Computed values

CsZnCuSe₂ (cesium zinc copper selenide) (Cmme, #67)
functional: DFT (r2SCAN)
volume of the conventional unit cell (20 atoms): 553.5 Å³